With r2SCAN meta-GGA, we obtain for Tc2 Th1 in #194 a reflectance (450 nm) of 63 %, a reflectance (550 nm) of 64 %, a reflectance (633 nm) of 66 % and a reflectance (650 nm) of 67 %. Calculations on fluorine at the oxygen position paired with nitrogen at the oxygen position in monoclinic ZrO2 in #14 with HSE06 hybrid DFT (remark: F_O–N_O(+6) may not be converged) yield a binding energy (positive if they attract) (Fermi level at the host's own trapped hole's level) of -0.58 eV.